First-principles data

- Co2Ba2Ge2C in P-1: r²SCAN interband contribution to ε_2 at 3 eV 8.2, interband contribution to ε_2 at 5 eV 7.3
- BaO in P63mc, at the lattice parameters of PbO: rVV10 lowest zone-centre optic mode frequency (negative when imaginary) 31.68 cm^-1
- Er3Si5/Si(111), with B segregation: r²SCAN with HSE06 band edges (remark: this method failed its lab check; 4f levels left out) Schottky barrier to the conduction band 0.15 eV, Schottky barrier to the valence band 0.97 eV
- AlNiTlF6 in P312, (0001) in-plane biaxial strain of +3.6%: WC largest local magnetic moment (spin contribution) 1.703 μ_B
- V2WO8 in Cm, interstitial V: DD-RSH-CAM (5+/4+) defect level above the top of the valence band 1.40 eV, (5+/4+) defect level below the bottom of the conduction band 2.35 eV
- RhKIO6 in P312: r²SCAN average QTAIM charge of K 0.91 e, average QTAIM charge of Rh 1.67 e, average QTAIM charge of I 3.47 e, average QTAIM charge of O -1.01 e
- CoRb2Cl5 in P2/m: r²SCAN+U+rVV10 atomic volume 29 Å^3/atom
- CdS in P63mc, fluorine replacing sulfur, Wyck. 2b, frac. coords. 1/3 2/3 0.44: r²SCAN+rVV10 with HSE06 band edges (remark: further charges may be stable) (1+/1-) defect level above the top of the valence band 2.01 eV, (1+/1-) defect level below the bottom of the conduction band 0.17 eV
- PbFCl-type CaHCl in P4/nmm, electrons: HSE06 + spin-orbit coupling peak relaxation-time-normalized power factor at 300 K 3.5 ×10¹⁰ W/(m K² s), peak relaxation-time-normalized power factor at 600 K 10 ×10¹⁰ W/(m K² s), peak relaxation-time-normalized power factor at 900 K 23 ×10¹⁰ W/(m K² s)
- RhAsS(001) in Pca21, S termination above Rh, from the bulk band edges: r²SCAN CBM depth below vacuum 4.3 eV
- BeMg4Te5 in I-4: PBEsol static ε_r 8
- rhombohedral perovskite AlLaO3, magnesium replacing aluminum complexed with strontium replacing lanthanum: PBE0 (remark: a level of Mg_Al–Sr_La may be missing) association energy ((Mg_Al–Sr_La)^{×} from Mg_Al^{×} + Sr_La^{×}, positive means attraction) 0.49 eV
- Ca4Ag2In in P63/mmc: r²SCAN Ag 4d orbital occupancy per atom 9.9, centroid of the occupied Ag 4d PDOS (E_F = 0) -5.10 eV, In 5s orbital occupancy per atom 1.6, centroid of the occupied In 5s PDOS (E_F = 0) -5.21 eV, In 5p orbital occupancy per atom 3.7, centroid of the occupied In 5p PDOS (E_F = 0) -1.12 eV
- BaAl2Sb2O7 in R32, holes: HSE06 + spin-orbit coupling thermopower S with 1e+18 carriers/cm³ at 300 K 588 μV K⁻¹, thermopower S with 1e+19 carriers/cm³ at 300 K 391 μV K⁻¹, thermopower S with 1e+20 carriers/cm³ at 300 K 204 μV K⁻¹, thermopower S with 1e+21 carriers/cm³ at 300 K 73 μV K⁻¹
- amorphous Si95H5 at 2.243 g/cm³: r²SCAN+rVV10 (remark: a learned potential made the glass) phonon heat capacity C_v(100 K) in the harmonic approximation 0.302 J/(g K), phonon heat capacity C_v(150 K) in the harmonic approximation 0.471 J/(g K), phonon heat capacity C_v(200 K) in the harmonic approximation 0.596 J/(g K), phonon heat capacity C_v(250 K) in the harmonic approximation 0.682 J/(g K), phonon heat capacity C_v(300 K) in the harmonic approximation 0.740 J/(g K), phonon heat capacity C_v(400 K) in the harmonic approximation 0.809 J/(g K)
- Al4NP3 in Amm2: PBEsol lattice parameter along the a axis 3.660 angstrom, lattice parameter b 7.384 angstrom, cell length c 10.35 angstrom, density 2.550 g/cc, mean nearest-neighbor separation 2.143 angstrom, shortest center-to-vertex distance in the N coordination polyhedron 1.970 angstrom